TiFe2Si (P4/mmm, #123) by r2SCAN meta-GGA → ΔE_hull 114 meV/atom, cohesive energy (E_coh) 5.08 eV per atom, N(EF) 0.06 per eV per atom, bare Sommerfeld coefficient 0.52 mJ/(mol K²), volumetric mass density 6.90 g/cm3
MgHf2ZrRh4 (R-3m) by r2SCAN meta-GGA → ΔE_hull 50 meV/atom, cohesive energy (E_coh) 6.10 eV per atom, N(EF) 0.76 per eV per atom, bare Sommerfeld coefficient 14.32 mJ/(mol K²), volumetric mass density 10.9 g/cm3, DFT+SOC formation energy -0.870 eV per atom